Calculated properties

Formula, Symmetry, Method, Remark, Result
Sc3CBi, Pm-3m, r²SCAN, -, volume of the unit cell (5 atoms) 95.15 Å³
zinc-blende AlP, -, PET-MAD-S 1.6+D3(BJ) (machine-learned potential), -, volume of the unit cell 162.0 Å³; number of formula units Z 4
PuRh3B2, P6/mmm, r²SCAN, -, volume of the unit cell 79.20 Å³; number of formula units Z 1
LuWO4, P2/c, GGA-PBEsol, -, volume of the unit cell (Z = 2) 140.0 Å³; volume per atom 11.67 Å³
AlRhCu2Ni2, Imm2, r²SCAN, -, volume of the unit cell 144.0 Å³; number of atoms in the cell 12
Mo3Sb2, R-3m, MACE-MPA-0 (machine-learned potential), -, volume of the unit cell (hexagonal axes) 576.2 Å³; number of atoms in the cell 30; volume per atom 19.21 Å³
MgLi₂SiTe₂Se₂, Pc, r²SCAN, -, volume of the unit cell 437.0 Å³; number of atoms in the cell 16
ordered NiS₀.₅Te₀.₅, P4̄m2, GGA-PBEsol, -, volume of the unit cell 71.95 Å³; number of atoms in the cell 4; volume per atom 17.99 Å³
CdMgSSe, P-4m2, HISS+SOC, -, volume of the unit cell 203.5 Å³; number of atoms in the cell 8
Ni₂NCl, P4̄m2, GGA-PBEsol, -, volume of the unit cell (Z = 1) 49.70 Å³
InBrI₂, Cm, BEEF-vdW, -, volume of the unit cell (Z = 2) 390.7 Å³
zinc-blende CaSe, -, r2SCAN+rVV10, -, volume of the unit cell 278.6 Å³; number of formula units Z 4
InCdZn₆Ca₈, Cmmm, GGA-PBEsol, -, volume of the unit cell (Z = 2) 785.4 Å³; volume per atom 24.54 Å³
MgGe₂S₂Se, Immm, mBEEF, -, volume of the unit cell 240.4 Å³; number of formula units Z 2
Ba₆N₂BiAs, Fm3̄m, GGA-PBEsol, -, volume of the unit cell (Z = 4) 1267 Å³; volume per atom 31.67 Å³
CdPbP2, I-42d, r²SCAN, -, volume of the unit cell (16 atoms) 433.4 Å³
Ag₂S, Cmcm, PW91, doubtful: it relaxed to a cell whose proportions differ from the given one's by over 8%, volume of the unit cell 269.7 Å³; number of atoms in the cell 12
BiTe2, C2/m, r2SCAN+rVV10, -, volume of the unit cell (Z = 4) 442.7 Å³
Mo₂Ba₂O₇Br₂, C2/m, HSE, -, volume of the unit cell 509.9 Å³; number of atoms in the cell 26
Mo₂SrBaO₆, P4/mmm, r²SCAN, -, volume of the unit cell 129.9 Å³; number of atoms in the cell 10; volume per atom 12.99 Å³
Ir₂WNb₃Ta₄, Amm2, MACE-MPA-0 (machine-learned potential), -, volume of the unit cell 342.6 Å³; number of atoms in the cell 20; volume per atom 17.13 Å³
D022 Al₃V, I4/mmm, optPBE-vdW, -, volume of the unit cell (Z = 2) 118.7 Å³
LiNa₃O₂, Pn3̄m, GGA-PBEsol, -, volume of the unit cell 153.9 Å³; number of formula units Z 2
Zn₃MgO₄, P4̄m2, MACE-MPA-0+D3(BJ) (machine-learned potential), -, volume of the unit cell 96.74 Å³; number of formula units Z 1; volume per atom 12.09 Å³
TiZrHf₂N₄, P2/m, GGA-PBEsol, -, volume of the unit cell 88.27 Å³; number of atoms in the cell 8
NiWO4, P2/c, PET-OMat-S (machine-learned potential), -, volume of the unit cell 134.5 Å³; number of formula units Z 2
Na₂Rb₂STe, P4mm, r²SCAN, -, volume of the unit cell 195.1 Å³; number of atoms in the cell 6; volume per atom 32.52 Å³
TeCl₂, P2₁/m, r2SCAN+D4, -, volume of the unit cell 176.8 Å³; number of atoms in the cell 6; volume per atom 29.46 Å³
Ga₄Ni₅As₂, Immm, r²SCAN, -, volume of the unit cell (22 atoms) 330.0 Å³
ZnK₄As₂, R3̄m, HSE06+D3, -, "volume of the unit cell (hexagonal axes, Z = 3) 718.4 Å³"
CuYMgAs₂, P3m1, GGA-PBEsol, -, volume of the unit cell (5 atoms) 100.4 Å³
ordered Hf₀.₅Zr₀.₅N, R3̄m, r²SCAN, -, "volume of the unit cell (hexagonal axes, 12 atoms) 142.1 Å³"